compound, symmetry, functional, result
vacancy-ordered double perovskite K2SnCl6, Fm-3m, AM05, cell volume V 1068 Å³; number of formula units Z 4; volume per atom 29.68 Å³
Hf3FeNi6, P-1, PBE, cell volume V 270.4 Å³; number of atoms in the cell 20
Mo4NbN4, I4/m, r²SCAN, cell volume V 195.0 Å³; number of atoms in the cell 18
PtSeO3, P21/m, HSE06+D3, cell volume V 144.6 Å³; number of formula units Z 2; volume per atom 14.46 Å³